DFT results

Li2WO4 (lithium tungstate) (C2/c); a learned potential, harmonic, on a structure that the potential relaxed and DFT didn't; ZPE (MLIP) 75.1 meV atom⁻¹; vibrational contribution to the entropy at T = 298 K (ML potential) 117.6 J/(mol K) [observed: Li2WO4 (trigonal, R-3): standard entropy 113 J/(mol K)]
Na3VO4 (sodium orthovanadate) (Pnma); a learned potential, harmonic, on a structure that the potential relaxed and DFT didn't; ZPE (MLIP) 60.8 meV atom⁻¹; vibrational contribution to the entropy at T = 298 K (ML potential) 188.0 J/(mol K) [observed: Na3VO4 (phase not stated): standard entropy 189.6 J/(mol K) (298 K)]
Ca2Ni3F12 (R-3); a learned potential, harmonic, on a structure that the potential relaxed and DFT didn't; ZPE (MLIP) 56.6 meV atom⁻¹; vibrational contribution to the entropy at T = 298 K (ML potential) 379 J/(mol K)